{"compound": "Sr2NiNbO6", "space_group": "I4/m", "system": "neutral O vacancy", "method": "r2SCAN+U", "total magnetic moment change ΔM upon vacancy formation [μ_B]": 2}
{"compound": "LaPdGa", "space_group": "Pnma", "system": "neutral Ga vacancy", "method": "DFT-r2SCAN", "total magnetic moment change ΔM upon vacancy formation [μ_B]": 0.00}
{"compound": "cubic Ba2HfO6Ti", "space_group": "Fm-3m", "system": "neutral oxygen vacancy", "method": "r2SCAN+U", "total magnetic moment change ΔM upon vacancy formation [μ_B]": 2}